(102) InCdHgCuS4 surface [I-4]; r2SCAN+rVV10; surface energy 0.58 J/m²
(100) Na7O6P surface [Pna21]; PBEsol; surface energy 0.38 J/m²
(010) K3BP2 surface [C2/c]; r2SCAN; surface energy 0.26 J/m²
(0001) Nb3NiSe6 surface [P6322], half a plane of Ni termination above 3 Se; r2SCAN; surface energy 0.43 J/m²
(011) MgBa4Si2N6 surface [Fddd], Ba termination above Ba and N; r2SCAN; surface energy 0.59 J/m²
(101) GaIn2 surface [I4/mcm]; r2SCAN+rVV10; surface energy 0.60 J/m²
(11-20) BiIn2PtBa2As2 surface [P3m1]; r2SCAN+rVV10; surface energy 0.71 J/m²
(103) Cu2SrAs2 surface [I4/mmm]; r2SCAN+rVV10; surface energy 0.58 J/m²
(10-2) Mg5TeSe3S surface [P21]; r2SCAN; surface energy 0.48 J/m²
SnBr2 (stannous bromide) [Pnma], (101)-oriented surface; r2SCAN+rVV10; surface energy 0.16 J/m²
(101) SmSbTe surface [P4/nmm], Te termination above Sb; r2SCAN+rVV10; surface energy 0.84 J/m²
(101) D022 Ni3Ta surface [I4/mmm], half a plane of Ni termination above Ni and Ta; r2SCAN; surface energy 3.06 J/m²
(110) SnLi2GeS4 surface [I-42m]; r2SCAN; surface energy 0.37 J/m²
(11-23) GaNi3Ta2 surface [P63/mmc]; r2SCAN; surface energy 2.57 J/m²
(11-20) Sc2N surface [P63mc], 4.8 Å film; r2SCAN+D3(BJ) (remark: doubtful: the cells may differ in a second way, such as a distortion that only some of them made, so their differences needn't come from the stated change); surface energy 2.03 J/m²
(105) In2Zn3Au10Hf5 surface [I4/mmm]; r2SCAN; surface energy 1.28 J/m²
(10-11) Hf2Te3 surface [R-3]; r2SCAN; surface energy 0.58 J/m²
(010) CuRbO2 surface [Cmcm], Rb termination above 2 O; r2SCAN; surface energy 0.32 J/m²
(111) Cu3BaO4 surface [Cmmm]; r2SCAN+U+rVV10; surface energy 0.85 J/m²
Ba2Nb2O7 [Imma], (211) surface; r2SCAN+rVV10; surface energy 1.01 J/m²
(213) CuAg2SbTe4 surface [I-42m]; r2SCAN+rVV10; surface energy 0.39 J/m²
(100) Pt4Cu3CaO12 surface [Im-3]; r2SCAN (remark: may be polar); surface energy 1.43 J/m²
LiAlSe2 [Pna21], (010) surface, 8.3 Å film; PBEsol; surface energy 0.49 J/m²
(100) B2 CdLu surface; r2SCAN; surface energy 1.34 J/m²